Formula & Space group & Case & Method & Result \\
\hline
monoclinic Na$_{3}$HfV$_{2}$Se$_{6}$ & C2/m & - & r2SCAN meta-GGA & mean spins with what they induce (V) 2.5 μB \\
monoclinic YAl$_{3}$N$_{4}$ & Cm & - & r2SCAN meta-GGA & energy above hull 276 meV/atom; cohesive energy 5.69 eV/atom; density 3.84 g/cm³ \\
orthorhombic PbGe$_{3}$Si & Imm2 & -1.5% uniaxial strain along [010] & PET-MAD-S 1.6 (machine-learned potential) & lowest optical phonon at the zone centre (negative if imaginary) 32.51 cm⁻¹ \\
monoclinic MgAg$_{4}$Al$_{3}$ & C2/m & - & r2SCAN meta-GGA & reflectance (450 nm) 70 %; reflectance (550 nm) 67 %; reflectance (633 nm) 66 %; reflectance (650 nm) 65 % \\
triclinic Bi$_{3}$SbS$_{4}$Br$_{4}$ & P1 & -1.2% biaxial strain in the (100) plane & HSE06+D3(BJ) & lowest optical phonon at the zone centre (negative if imaginary) 36.34 cm⁻¹ \\
cubic HfFeIrAl & F$\bar{4}$3m & - & r2SCAN meta-GGA & highest phonon frequency 360 cm-1; highest longitudinal phonon frequency at gamma 321 cm-1; mean phonon frequency 207 cm-1; Debye temperature of the mean phonon frequency 398 K; widest phonon gap 50 cm-1; zero point energy 38.6 meV/atom \\
normal spinel Mg$_{2}$TiO$_{4}$ & Fd$\bar{3}$m & point defect O$_{\mathrm{i}}$ & r2SCAN with HSE06 band edges & unpaired electrons (charge +2) 2; unpaired electrons (charge +1) 1; unpaired electrons (charge 0) 0.00; unpaired electrons (charge -1) 1; unpaired electrons (charge -2) 0.00 \\
EuIrAl4Si2 & P4/mmm & - & r2SCAN meta-GGA & quadrupole coupling size (Al) 10.4 MHz; highest NQR line (Al) 2.82 MHz; field gradient's asymmetry (Si) 0.00 \\
LiSrCuGeSe4 & I-4 & (100) surface & r2SCAN meta-GGA & surface energy 0.36 J/m2 \\
tetragonal LaYFe$_{2}$Rh$_{2}$GeSi$_{3}$ & P4mm & double counting: fixed, bands: pbesol, kelvin: 600 & PBEsol+DMFT at 600 K with a fixed double counting, paramagnetic & paramagnet's gap by DMFT 0.0 eV; mass enhancement by DMFT 2.00; electronic heat capacity coefficient γ by DMFT, per formula unit 32.9 mJ/(mol K²); paramagnet's largest lasting local moment along one axis by DMFT 1.10 μB; largest instantaneous local moment along one axis by DMFT 2.04 μB \\
trigonal NiIr$_{2}$F$_{9}$ & P321 & - & r2SCAN+U & log moment slope with log volume 0.01; hydrostatic bulk modulus 34.0 GPa \\
rhombohedral LaGaO$_{3}$ & - & - & MACE-MPA-0 (machine-learned potential) & formation energy -2.84 eV/atom \\